## Li₂YbTa₂O₇ (No. 139)
HSE06 results
computed least direct gap: 0.70 eV

## KMo₃S₃ (No. 176)
r2SCAN+rVV10 results
field gradient Vzz (K): 0.52 ×10²¹ V/m²
field gradient's asymmetry (K): 0.00
quadrupole coupling size (K): 0.759 MHz
highest NQR line (K): 0.380 MHz
field gradient Vzz (Mo): 6.76 ×10²¹ V/m²
field gradient's asymmetry (Mo): 0.85

## FeSi-type PdGa, neutral vacant Ga site, Ga-rich
r2SCAN results
formation energy: 1.9 eV

## pseudowollastonite-type barium germanate (No. 15)
r2SCAN shifted to the HSE06 gap results
refractive index at 589 nm (along b): 1.69
refractive index at 589 nm (along a): 1.69
refractive index at 589 nm (perpendicular to the ab plane): 1.75
measured: BaGeO3 (hexagonal): refractive index = 1.726 (at 589 nm, greatest principal value)

## CaAg2V4O12 (P4/nbm), at 600 K
r2SCAN results
lattice thermal conductivity (a): 1.2 W/(m K)
lattice thermal conductivity (b): 1.2 W/(m K)
lattice thermal conductivity (c): 1.1 W/(m K)

## Ca₄Gd₄Ti₄Ta₃NbO₂₈ (No. 10)
r2SCAN results
formation energy: -3.5 eV per atom

## amorphous Al₂HfO₅, Ba at the Al position, site-averaged value, E_F = E_v, elemental references Ba (A2, bcc) and Al (A1, fcc)
r2SCAN results
remark: the same calculation in HSE06 failed its lab check; a learned potential made the glass
formation energy (charge 0): 4.12 eV
formation energy (charge -1): 4.64 eV

## ordered Hf₀.₅Zr₀.₅V₅ (No. 12), +1.6% (001) biaxial strain, out-of-plane dimension fixed
r2SCAN results
lowest optical phonon at the zone centre (negative if imaginary): -122.9 cm⁻¹

## LaGd2Mg3Ir3 (Amm2)
r2SCAN results
resistivity times mean free path along worst axis: 43.0 ×10⁻¹⁶ Ω m²

## AgZn₂GaS₄ (No. 121), (110) surface
r2SCAN results
surface energy: 0.5 J/m²

## (NO2)8Sb7(AsF6)F42 (Immm)
optB86b-vdW results
volume: 14 Å³ per atom

## Nb₃MoRu₂ (No. 65)
r2SCAN results
permittivity at 633 nm (ε1): 9.9
permittivity at 633 nm (ε2): 42

## MgZr₂O₅ (No. 63)
r2SCAN results
electron mass (along a): 0.80 m_e
electron mass (along b): 3.6 m_e
electron mass (along c): 4.0 m_e

## K2ReBr2Cl4 (C2/m)
r2SCAN+rVV10 results
quadrupole coupling size (Re): 357 MHz
highest NQR line (Re): 107 MHz
field gradient Vzz (Br): 30.7 ×10²¹ V/m²
field gradient's asymmetry (Br): 0.02
quadrupole coupling size (Br): 230 MHz
highest NQR line (Br): 115 MHz

## CsNaMg₂Sb₂ (No. 99)
PBEsol results
computed smallest direct gap: 0.927 eV

## Ca₂Au₃ (No. 164)
r2SCAN results
resistivity times mean free path, ρλ (along c): 17.46 10⁻¹⁶ Ω m²